vdW-DF3-opt2 predicts that MnP-type PtGe (space group Pnma) has a unit cell volume of 132.6 Å³, a number of atoms in the cell of 8 and a volume per atom of 16.58 Å³. GGA-PBEsol predicts that Cs3K2NaAs2 (cesium potassium sodium arsenide) (space group C2/m) has a unit cell volume of 726.5 Å³, a number of atoms in the cell of 16 and a volume per atom of 45.41 Å³. HSE06 hybrid DFT gives Ba2OTe (space group P4/nmm) a cell volume V of 257.4 Å³, a number of atoms in the cell of 8 and a volume per atom of 32.17 Å³. Tersoff (force field) predicts that 2H-SiGe has a unit cell volume of 85.09 Å³ and a number of atoms in the cell of 4. r2SCAN meta-GGA predicts that BaPd4O8 (barium palladium oxide) (space group R-3m) has a unit cell volume (hexagonal axes) of 625.8 Å³ and a number of formula units Z of 3. r2SCAN meta-GGA predicts that K2NaTi3Se8 (space group R-3m) has a volume of the conventional unit cell (hexagonal axes) of 1156 Å³ and a number of formula units Z of 3. r²SCAN+rVV10 gives CeRu4Sb12 (cerium ruthenium antimonide) (space group Im-3) a unit cell volume of 802.1 Å³ and a number of formula units Z of 2. r2SCAN meta-GGA predicts that AgAt (space group F-43m) has a unit cell volume (Z = 4) of 309.3 Å³. EAM (force field) predicts that Pt8Au (space group Immm) has a unit cell volume of 274.9 Å³ and a number of formula units Z of 2. r2SCAN meta-GGA gives BiSc4Te3 (space group R-3m) a volume of the conventional unit cell (hexagonal axes, Z = 3) of 622.1 Å³. r2SCAN meta-GGA gives TmFe2Te4 (space group P-3m1) a cell volume V of 224.0 Å³ and a number of atoms in the cell of 7. r2SCAN meta-GGA predicts that GdMgOsH6 (gadolinium magnesium osmium hydride) (space group F-43m) has a conventional cell volume of 340.6 Å³, a number of atoms in the cell of 36 and a volume per atom of 9.460 Å³. GGA-PBEsol predicts that KMnAs (potassium manganese arsenide) (space group P4/nmm) has a unit cell volume (6 atoms) of 139.7 Å³ and a volume per atom of 23.28 Å³. vdW-DF2 gives HfZr4S3Se7 (space group P3m1) a cell volume of 409.8 Å³ and a number of atoms in the cell of 15. HSE06+D3(BJ) predicts that Sb4SeSTe4 (space group Pm) has a unit-cell volume of 283.1 Å³ and a number of formula units Z of 1. r²SCAN-L predicts that zinc selenide (space group P63/mmc) has a volume of the unit cell of 76.80 Å³ and a number of atoms in the cell of 4. r²SCAN+rVV10 gives diaspore-type scandium oxyhydroxide a cell volume V (Z = 4) of 156.5 Å³. LAK gives the Hf-Zr compound HfZr (space group P-6m2) a unit-cell volume (2 atoms) of 48.22 Å³. MACE-MPA-0+D3(BJ) (machine-learned potential) predicts that samarium oxyfluoride (space group Pnma) has a unit cell volume (Z = 4) of 157.8 Å³. GGA-PBEsol predicts that BaTaNbO6 (space group P63) has a volume of the unit cell (18 atoms) of 276.5 Å³. HSE06 hybrid DFT predicts that SnGeC5Si (space group I-4) has a volume of the unit cell of 168.5 Å³ and a number of atoms in the cell of 16. r2SCAN meta-GGA predicts that Pt31IrS32 (platinum iridium sulfide) (space group Immm) has a volume of the conventional unit cell (128 atoms) of 2387 Å³. GGA-PBEsol predicts that CuScS2 (space group I-42d) has a unit cell volume (16 atoms) of 323.9 Å³. r²SCAN+rVV10 gives Bi3Mn2SbSeS7 (space group Cm) a cell volume of 661.6 Å³ and a number of atoms in the cell of 28. WC gives SrPtP6 (strontium platinum phosphide) (space group C2/m) a volume of the conventional unit cell of 333.6 Å³ and a number of atoms in the cell of 16. HSE06 hybrid DFT predicts that LaScAl2O6 (lanthanum scandium aluminum oxide) (space group P-3m1) has a cell volume V of 118.2 Å³, a number of atoms in the cell of 10 and a volume per atom of 11.82 Å³. GGA-PBEsol predicts that CV2 (space group P-3m1) has a unit cell volume (3 atoms) of 31.71 Å³. GGA-PBEsol predicts that HfZrC2 (hafnium zirconium carbide) (space group P-3m1) has a unit cell volume of 199.5 Å³, a number of atoms in the cell of 16 and a volume per atom of 12.47 Å³. r²SCAN+rVV10 predicts that MgMnI4 (magnesium manganese iodide) (space group R-3m) has a unit-cell volume (hexagonal axes, 18 atoms) of 609.3 Å³ and a volume per atom of 33.85 Å³. r2SCAN meta-GGA predicts that ZrNbCAs (space group P63mc) has a cell volume V of 122.4 Å³ and a number of atoms in the cell of 8. PET-OMat-S (machine-learned potential) gives Ca3MgZn2N2As2 (space group Pm) a volume of the conventional unit cell of 188.4 Å³ and a number of formula units Z of 1. PET-MAD-S 1.6 (machine-learned potential) predicts that Ta3C2Si (space group P63/mmc) has a unit cell volume of 152.3 Å³, a number of atoms in the cell of 12 and a volume per atom of 12.69 Å³.